Computed values

## Ba2CaBi2 [Cmc2_1], Ba interstitial (Ba_i), in the growth regime where the defect forms most readily
r²SCAN+rVV10 with HSE06 band edges results
remark: further charges may be stable
defect formation energy with E_F halfway between the VBM and CBM: 0.35 eV

## Ag2Al2Se3S [C2], F-on-S substitution (F_S), in the growth regime where the defect forms most readily
r²SCAN with HSE06 band edges results
defect formation energy with E_F halfway between the VBM and CBM: 1.61 eV